Simulation summary

formula  symmetry  method  result
BaGaAlSe4  P4/nbm  MS0  conventional cell volume 415.9 Å³; number of atoms in the cell 14
Pb4Sn2Sb2O13  Imm2  optB88-vdW  cell volume V 634.8 Å³; number of atoms in the cell 42
KSbV2O8  R-3, #148  PBE  unit cell volume (hexagonal axes) 585.4 Å³; number of atoms in the cell 36; volume per atom 16.26 Å³
TaVO5  I4mm  MACE-MPA-0+D3(BJ) (machine-learned potential)  unit cell volume (14 atoms) 243.4 Å³